Crystal	Space group	Method	Reflectivity at 450 nm [%]	Reflectivity at 550 nm [%]	Reflectivity at 633 nm [%]	Reflectivity at 650 nm [%]
Sr3PdAl3Si2	P-62m, #189	r²SCAN	46	55	55	54
La8Si5As	I-4	r²SCAN	43	43	43	43
Mg4Ta3NbN8	R-3m, #166	r²SCAN	26	8	50	54
La2Pt4Ga3	Cmce	r²SCAN	46	48	52	53
Zr3Ta	Pmmn, #59	r²SCAN	53	51	56	58
HfZr2In	P4/mmm	r²SCAN	54	55	59	59
AgMnSeF2	P4/mmm, #123	r²SCAN	9	5	53	55
ZrPt9Al2	P4/mmm, #123	r²SCAN	64	61	57	57
MgPdCuAl	F-43m, #216	r²SCAN	45	37	77	81
Y3ZnN	Pm-3m	r²SCAN	49	54	45	41
Fe3Ni4	I4/mmm, #139	r²SCAN	57	61	63	63
LaZn2InAl	I-4m2, #119	r²SCAN	58	57	57	57
Hf3NiRh2Ga3	P-62m, #189	r²SCAN	52	49	51	51
Fe3Rh4Al	Pmmm, #47	r²SCAN	56	55	56	57
AuSbS	P213, #198	r²SCAN	42	40	46	49
LaY2Mg	P4/mmm, #123	r²SCAN	62	58	54	53